Simulation summary

formula & space group & system & theory & result & lab value \\
\hline
C15H12AgF3N4O3S & P-1, no. 2 & - & r2SCAN+rVV10 & electric field gradient Vzz at Ag -13.0 ×10²¹ V/m²; η of the EFG at Ag 0.40; electric field gradient Vzz at S -1.81 ×10²¹ V/m²; η of the EFG at S 0.83; S quadrupolar coupling constant CQ (absolute value) 3.04 MHz; frequency of the uppermost S NQR line 1.68 MHz & - \\
NbTaZr2Ge2 & Immm, no. 71 & biaxial ε∥ = -1.5%, (001) plane & GGA-PBEsol & cell volume per atom 18 Å³ per atom & - \\
NiV3O8 & P1 & - & r2SCAN+U and HSE06 & largest longitudinal component of the piezoelectric stress tensor in any direction 1.28 C m⁻²; maximum longitudinal piezoelectric strain coefficient 5.7 pC/N; highest shear-mode piezoelectric charge coefficient 8.0 pC/N; unsigned hydrostatic piezo coefficient dh 4.6 pC/N; maximum longitudinal piezoelectric voltage coefficient g33* 18.5 mV m/N; highest electromechanical coupling constant K² (thickness mode) 2.0 % & - \\
CuPSe & Pnma, no. 62 & - & HSE & computed Eg 0.0 eV & - \\
TiAl2InO6 & P-1, no. 2 & - & r2SCAN+U & mass density 4.60 g cm⁻³; energy relative to the most stable decomposition products 86 meV/atom & - \\
trimanganese silicide & Fm-3m, no. 225 & spin polarization neglected & r²SCAN & mass density 7.61 g cm⁻³; cohesive energy of the solid 3.51 eV per atom; DOS(EF) 1.235 per eV per atom & Mn3Si (low temperature form, Fm-3m): density = 6.71 g/cm³ (pycnometry) \\
Ag2TeF6 & P42/mnm, no. 136 & - & r2SCAN0 & computed minimum vertical gap between the valence and conduction bands 5.40 eV; mass density 4.92 g cm⁻³; energy relative to the most stable decomposition products 114 meV/atom & - \\
anti-NiAs-type chromium(I) hydride & - & - & OFR2 & spin moment per Cr atom 0.00 μ_B & - \\